When a sheet of W₂Mo₃S₉Se in Cm, no. 8 (1 layer) is calculated with HSE06+D3(BJ) (remark: doubtful: it includes the strain energy of another functional's geometry), the enthalpy of formation is -0.87 eV atom⁻¹.
When W₂CuNi in Pmm2, no. 25 is calculated with DFT (PBEsol), the enthalpy of formation is 0.19 eV atom⁻¹.
When RuInGa₂ in P2₁/c, no. 14 is calculated with r2SCAN+rVV10, the enthalpy of formation is -0.33 eV atom⁻¹.
We ran SCAN+rVV10 on AgHg₃SbO₆ in R3̄c, no. 167 and found that its enthalpy of formation is -0.76 eV atom⁻¹.
We ran r2SCAN+rVV10 on InAl2As3 in Cc and found that its enthalpy of formation is -0.52 eV atom⁻¹.
We ran r2SCAN meta-GGA on Ca₃InO in Pm3̄m, no. 221 and found that its enthalpy of formation is -1.58 eV atom⁻¹.
We ran r2SCAN meta-GGA on Ti12PtAl3 in P4/mmm and found that its enthalpy of formation is -0.33 eV atom⁻¹.
When kyawthuite (BiSbO₄) in C2/c, no. 15 is calculated with r2SCAN meta-GGA, the enthalpy of formation is -1.52 eV atom⁻¹.
We ran r2SCAN meta-GGA on HfAsSe in Immm and found that its enthalpy of formation is -1.19 eV atom⁻¹.
When Bi₂ScO₆ in P321, no. 150 is calculated with r2SCAN meta-GGA, the enthalpy of formation is -1.73 eV atom⁻¹.
We ran r2SCAN+U on Np₂ClF₆ in Immm, no. 71 and found that its enthalpy of formation is -3.76 eV atom⁻¹.
When BaMn₂As₂ in I4/mmm, no. 139 is calculated with revPBE, the enthalpy of formation is -0.68 eV atom⁻¹.
We ran DFT (PBEsol) on ScMo2C2H in Immm and found that its enthalpy of formation is -0.43 eV atom⁻¹.
When MgSc2GeO6 in P-6m2 is calculated with SevenNet-0 (machine-learned potential), the enthalpy of formation is -2.73 eV atom⁻¹.
When Hf4ZrSSe9 in P3m1 is calculated with HSE06+D3(BJ), the enthalpy of formation is -1.57 eV atom⁻¹.
We ran r2SCAN meta-GGA on Zr₃Ni in P4/mmm, no. 123 and found that its enthalpy of formation is -0.18 eV atom⁻¹.
When NaBrF in I4/mmm, no. 139 is calculated with RPA@r2SCAN, the enthalpy of formation is -1.91 eV atom⁻¹.
When MgIrZnSi in P6₃mc, no. 186 is calculated with r2SCAN meta-GGA, the enthalpy of formation is -0.58 eV atom⁻¹.
When a random alloy of Ti₃Al₀.₂₅In₀.₇₅C in Pm3̄m, no. 221 is calculated with r2SCAN meta-GGA, the enthalpy of formation is -0.65 eV atom⁻¹.
When O'3-NaNiO₂ in C2/m, no. 12 is calculated with r2SCAN meta-GGA, the enthalpy of formation is -1.42 eV atom⁻¹.
When Gd3Ni2Hg2 in Cmmm is calculated with r2SCAN meta-GGA, the enthalpy of formation is -0.46 eV atom⁻¹.
We ran r2SCAN meta-GGA on Na₃LiDy₄Pd₂₄O₃₂ in Im3̄, no. 204 (no spin) and found that its enthalpy of formation is -1.28 eV atom⁻¹.
When Ag₂InAl in Pmm2, no. 25 is calculated with r2SCAN meta-GGA, the enthalpy of formation is 0.02 eV atom⁻¹.
We ran r2SCAN meta-GGA on Y₃O₃TeCl in R3m, no. 160 and found that its enthalpy of formation is -3.27 eV atom⁻¹.